Simulation summary

compound  symmetry  theory  result
cubic GaBi (gallium bismuthide)  Pm-3m  DFT-PBE  volume of the unit cell (2 atoms) 53.84 Å³
tetragonal Pd1 Ru4 Sc5  P4/mmm  DFT-r2SCAN  volume of the unit cell (10 atoms) 165.5 Å³
monoclinic Cd2 Pb2 S3 Te1  Cm  DFT-HSE06  unit-cell volume (16 atoms) 420.7 Å³
tetragonal thallium indium diselenide  I4/mcm  DFT-PBEsol  unit-cell volume 431.4 Å³; number of atoms in the cell 16
orthorhombic Cu2 Ge1 S2 Se2 Zn1  Pmn2_1  HSE06+D3  volume of the conventional unit cell 313.4 Å³; number of formula units Z 2
monoclinic Al2 Ge3 Mg1  P2/m  DFT-r2SCAN  conventional cell volume (6 atoms) 106.7 Å³
orthorhombic B1 W1 Zn1  Cmcm  DFT-r2SCAN  volume of the conventional unit cell 139.8 Å³; number of formula units Z 4; volume per atom 11.65 Å³
W2Nb  Cmcm  DFT-r2SCAN  cell volume V 198.0 Å³; number of atoms in the cell 12
Mg2Pd4Sn3  C2/m  DFT-r2SCAN  cell volume V 331.2 Å³; number of formula units Z 2
trigonal O6 Sb1 Sc1 Ti1  P312  DFT-r2SCAN  unit cell volume (Z = 1) 102.8 Å³
Ta5NbV2C8  P2/m  PET-MAD-S 1.6 (machine-learned potential)  unit-cell volume 170.2 Å³; number of atoms in the cell 16
rhombohedral Cu1 Ni1 O3  R-3  DFT-r2SCAN  cell volume V (hexagonal axes, 30 atoms) 273.9 Å³; volume per atom 9.130 Å³
cubic As1 Li1 Rh1 Sc1  F-43m  PET-MAD-S 1.6 (machine-learned potential)  volume of the unit cell (16 atoms) 237.7 Å³
cubic ZnSiO3 (zinc metasilicate)  Pm-3m  MACE-MPA-0 (machine-learned potential)  unit cell volume 44.16 Å³; number of formula units Z 1; volume per atom 8.831 Å³
orthorhombic Ge1 O3 Sn1  Amm2  SevenNet-0 (machine-learned potential)  unit cell volume 140.5 Å³; number of atoms in the cell 10
monoclinic O9 Pu2 Rb3 Sr1  Cm  r²SCAN+U  cell volume V (30 atoms) 504.6 Å³; volume per atom 16.82 Å³
GaAl2P3  Imm2  PW91  conventional cell volume 251.8 Å³; number of atoms in the cell 12
hexagonal Al5 B3 Zr4  P-6m2  PET-OMAD-S (machine-learned potential)  conventional cell volume 179.3 Å³; number of atoms in the cell 12
orthorhombic Ag2 In1 La1 Zn1  Cmcm  DFT-PBEsol  conventional cell volume (20 atoms) 441.6 Å³
YMg5Sn6  C2/m  DFT-r2SCAN  volume of the unit cell (24 atoms) 593.3 Å³
orthorhombic Mg1 N2 Ti1  Pnma  PET-OMat-S (machine-learned potential)  volume of the unit cell 186.8 Å³; number of atoms in the cell 16
monoclinic C8H6O2  P2_1/c  rVV10  cell volume V (Z = 2) 316.1 Å³; volume per atom 9.878 Å³
tetragonal NiO (nickel oxide)  P4/nmm  optB88-vdW  conventional cell volume (4 atoms) 42.08 Å³; volume per atom 10.52 Å³
orthorhombic Nb2 O8 Sn1 V1  Imm2  SevenNet-0 (machine-learned potential)  unit cell volume (Z = 2) 293.5 Å³; volume per atom 12.23 Å³